1. AuMgSb (#216): DFT-PBEsol unit cell volume (Z = 4) 268.4 Å³
2. Sn3Bi2Se3Te3 (C2/m): DFT-PBEsol cell volume V (22 atoms) 663.1 Å³
3. Mo4ZrHfO16 (#5): DFT-r2SCAN cell volume V 569.4 Å³, number of formula units Z 2
4. SnPSe3 (#12): rev-vdW-DF2 volume of the conventional unit cell (20 atoms) 566.9 Å³, volume per atom 28.34 Å³
5. GdLi3S3 (#162): DFT-r2SCAN unit cell volume (14 atoms) 272.6 Å³
6. Sn4Pt (#68): DFT-PBEsol volume of the conventional unit cell (20 atoms) 468.8 Å³, volume per atom 23.44 Å³
7. half-Heusler TiPtSn (F-43m): DFT-PBEsol volume of the unit cell 233.2 Å³, number of atoms in the cell 12
8. Bi2FeZr6 (#189): DFT-PBEsol unit cell volume (9 atoms) 192.4 Å³
9. Ga8Mg3Li (#156): DFT-r2SCAN cell volume 218.9 Å³, number of atoms in the cell 12
10. In2NiAu (#156): PET-OMat-S (machine-learned potential) unit cell volume (4 atoms) 80.26 Å³
11. KNaPuSe3 (P21/m): r2SCAN+rVV10 volume of the unit cell 336.8 Å³, number of atoms in the cell 12
12. MgK2SiO4 (#216): DFT-PBE cell volume 543.7 Å³, number of formula units Z 4
13. YRe2SiC (Cmcm): DFT-PBEsol unit-cell volume 305.4 Å³, number of atoms in the cell 20, volume per atom 15.27 Å³
14. Ti2NbVSi4 (Pmmm): DFT-r2SCAN unit cell volume 115.0 Å³, number of atoms in the cell 8
15. Cu2CeSi2 (#139): PBE0 unit-cell volume 167.2 Å³, number of atoms in the cell 10
16. CdZn2BeTe4 (#6): PET-MAD-S 1.6 (machine-learned potential) volume of the conventional unit cell 227.4 Å³, number of formula units Z 1
17. orthorhombic nickel germanide: DFT (LDA) cell volume V (8 atoms) 101.8 Å³, volume per atom 12.73 Å³
18. V4S5Te3 (P3m1): r2SCAN+D3(BJ) volume of the conventional unit cell 247.4 Å³, number of formula units Z 1
19. AlLi3Sb2 (#72): r2SCAN+rVV10 conventional cell volume 519.1 Å³, number of formula units Z 4
20. B2AsN (#160): BEEF-vdW unit-cell volume (hexagonal axes, 24 atoms) 239.5 Å³, volume per atom 9.981 Å³
21. PbSi7C2 (Cm): GFN1-xTB (tight binding) volume of the conventional unit cell (20 atoms) 369.8 Å³
22. Ni4MgS5 (#194): r2SCAN+rVV10 cell volume 292.2 Å³, number of formula units Z 2
23. TiVF8 (P4/mmm): r2SCANh volume of the conventional unit cell (10 atoms) 122.4 Å³, volume per atom 12.24 Å³
24. Ta2Zr3Nd (#63): DFT-r2SCAN unit cell volume 3316 Å³, number of atoms in the cell 144
25. FeSeS (#14): DFT-PBEsol unit-cell volume (12 atoms) 172.9 Å³
26. Zr7Hf15BiGe7O60 (#8): DFT-r2SCAN volume of the conventional unit cell (360 atoms) 3956 Å³
27. Rh5CoNb2 (#38): DFT-r2SCAN unit cell volume 227.0 Å³, number of formula units Z 2
28. BiScKCsTe4 (#10): DFT-HSE06 unit-cell volume (8 atoms) 294.7 Å³
29. Cu3Hg2Ti (#164): PET-OMat-S (machine-learned potential) conventional cell volume 95.43 Å³, number of atoms in the cell 6
30. SnGa2I6 (#146): rVV10 unit cell volume (hexagonal axes) 1083 Å³, number of formula units Z 3
31. ZnCu2Sc3 (#123): DFT-r2SCAN volume of the unit cell 104.8 Å³, number of formula units Z 1, volume per atom 17.47 Å³
32. BiPd6Ca12 (#204): DFT-r2SCAN unit-cell volume (Z = 2) 1092 Å³, volume per atom 28.74 Å³